Computed values

In3Al2B3P8 (space group P222, #16) ((010)-plane biaxial strain: +1%) was studied in r2SCAN meta-GGA, where its longest distance from P to its first shell of neighbours equals 2.483 Å and its strain normal to the (010) plane equals -0.950 %.